formula; symmetry; functional; result
InGaAl3N5; Imm2; BEEF-vdW; "unit cell volume 238.0 Å³; number of formula units Z 2"
V₂Hf₃Si₃; P6₃/mcm, no. 193; r²SCAN; "unit cell volume 254.9 Å³; number of atoms in the cell 16"
SnSeS; R3m, no. 160; vdW-DF-cx; "unit cell volume (hexagonal axes) 222.9 Å³; number of formula units Z 3; volume per atom 24.77 Å³"
SrCaB4C4; P4/nbm; r²SCAN; "unit cell volume 224.8 Å³; number of formula units Z 2"